Sr3O(CO4) (I4/mcm), Sr vacancy, site 8h at 0.18 0.68 0 | HSE06 hybrid DFT (remark: further charges may be stable) | (2+/0) thermodynamic transition level above the valence band edge 0.85 eV | (2+/0) thermodynamic transition level below the conduction band edge 5.73 eV | (0/2−) thermodynamic transition level above the valence band edge 1.11 eV | (0/2−) thermodynamic transition level below the conduction band edge 5.48 eV
SrPd3P (P4/nmm) | r2SCAN meta-GGA | C11 149 GPa | C12 64.2 GPa | C13 101 GPa | C33 168 GPa | C44 43.9 GPa | C66 48.8 GPa
InAl3P3Bi (P3m1) | LAK (remark: doubtful: the gap is so narrow that the bands may be crossed or inverted) | computed smallest direct gap 0.095 eV
ordered W0.5Mo0.5Ru (Pmmm) | optPBE-vdW | minimum optical phonon frequency ω_min at the Γ point (imaginary modes negative) 89.90 cm-1